(010)-oriented B33 nickel titanium surface (Cmcm)
functional: r²SCAN
remark: on (010), N next to Ti, H to Ni and Ti
dissociation barrier of adsorbed NH₃ (r2SCAN): 0.79 eV
dissociative chemisorption energy of NH₃ with fragments on neighbouring sites at the r²SCAN level: -2.36 eV
r2SCAN transition-state energy for NH₃ dissociation: -0.401 eV

Sc3Ge2 (P4/mbm), (211) surface
functional: r²SCAN
remark: on (211), N next to Sc, H to Ge and Sc
dissociation barrier of adsorbed NH₃ (r2SCAN): 0.62 eV
r2SCAN transition-state energy for NH₃ dissociation: -0.819 eV

EuZnGe (P63/mmc), (10-12) surface
functional: r²SCAN
remark: on (10−12), N next to Eu, H to Eu and Ge
dissociation barrier of adsorbed NH₃ (r2SCAN): 0.90 eV
activation barrier Ea for dissociative adsorption of NH₃(g) calculated with the r2SCAN functional: 0.06 eV
r2SCAN transition-state energy for NH₃ dissociation: 0.055 eV

(202̄1)-oriented Ba₂MgSn₆ surface (P3̄m1)
functional: r²SCAN
remark: on (20−21), N next to Ba, H to Ba and Sn
dissociation barrier of adsorbed NH₃ (r2SCAN): 1.53 eV
activation barrier Ea for dissociative adsorption of NH₃(g) calculated with the r2SCAN functional: 0.84 eV
dissociative chemisorption energy of NH₃ with fragments on neighbouring sites at the r²SCAN level: 0.18 eV
r2SCAN transition-state energy for NH₃ dissociation: 0.838 eV